Computed values

Q: What does SevenNet-l3i5 (machine-learned potential) give for In2TaNb3Ge4Sb2 [I4mm]?
A: The unit cell volume is 464.7 Å³ and the number of formula units Z is 2.